First-principles data

- hexagonal PtIrCo6 [P-6m2]: r2SCAN E_form -0.04 eV/atom
- monoclinic CdMgCa3O5 [Cm]: r2SCAN E_form -2.73 eV/atom
- Ca6MgCd3Ga2 [I4mm]: r2SCAN E_form -0.36 eV/atom
- orthorhombic Ag2BaGeS4 [I222], spin-restricted: r2SCAN E_form -0.93 eV/atom